DFT results

formula, space group, theory, result
Ta₃RuN₄, "P3̄m1, no. 164", DFT-r2SCAN, conventional cell volume 84.46 Å³; number of formula units Z 1; volume per atom 10.56 Å³
LaCuAg₃Si₂, "Pm, no. 6", DFT-r2SCAN, volume of the conventional unit cell (7 atoms) 127.8 Å³